Calculated properties

| formula | symmetry | theory | calculated bandgap energy [eV] | lab value |
|---|---|---|---|---|
| Mg7TeBr12 | R-3 | r2SCAN+rVV10 | 4.2 | - |
| rubidium germanium bromide | R3m | r2SCAN+rVV10 | 0.9 | RbGeBr3 (perovskite): band gap = 2.74 eV |